DFT results

Q: What does r2SCAN+rVV10 give for HfO₂(1̄11) (baddeleyite structure) covered by Ag(111)?
A: The separation between the metal and substrate slabs is 2.06 Å.

Q: What does r2SCAN+rVV10 give for Pt(111) on NaTaO3(001) (orthorhombic perovskite structure)?
A: The separation between the metal and substrate slabs is 2.01 Å.

Task: estimate the r2SCAN+rVV10 result for YAlO₃(100) (orthorhombic perovskite structure) covered by W(110).
Answer: separation between the metal and substrate slabs 1.85 Å

Q: What does r2SCAN+rVV10 give for BeAl₂O₄(100) (olivine structure) covered by Ag(111)?
A: The separation between the metal and substrate slabs is 2.14 Å.

Q: What does r2SCAN+rVV10 give for GaN(112̄0) (wurtzite structure) covered by Pt₃Sn(111)?
A: The separation between the metal and substrate slabs is 2.17 Å.

Task: estimate the r2SCAN+rVV10 result for the TaN(100)/InSe monolayer junction (remark: the sheet didn't stay whole).
Answer: sheet-to-surface distance 2.60 Å and work function Φ of the contact 3.13 eV

Task: estimate the r2SCAN+rVV10 result for MgO(110) (rock salt structure) covered by Os(0001).
Answer: separation between the metal and substrate slabs 2.17 Å

Task: estimate the r2SCAN+rVV10 result for Sc(0001) on ThO2(111) (fluorite structure).
Answer: separation between the metal and substrate slabs 1.48 Å

Task: estimate the r2SCAN+rVV10 result for HfO₂(101) (tetragonal zirconia structure) covered by Ni(001).
Answer: separation between the metal and substrate slabs 1.55 Å

Q: What does r2SCAN+rVV10 give for Li₂O(110) (antifluorite structure) covered by Cu(111)?
A: The separation between the metal and substrate slabs is 2.17 Å.

Q: What does r2SCAN+rVV10 give for Ir(001) on Sr-ended SrHfO3(010) (orthorhombic perovskite structure)?
A: The separation between the metal and substrate slabs is 2.28 Å.

Q: What does r2SCAN+rVV10 give for AlF₃(011̄2) (rhombohedral trifluoride structure) covered by Ni(001)?
A: The separation between the metal and substrate slabs is 1.77 Å.

Task: estimate the r2SCAN+rVV10 result for SiO₂(001) (α-cristobalite structure) covered by NiAl(110).
Answer: separation between the metal and substrate slabs 1.57 Å

Q: What does r2SCAN+rVV10 give for LaAlO₃(101̄4) (rhombohedral perovskite structure) covered by Cr(110)?
A: The separation between the metal and substrate slabs is 1.48 Å.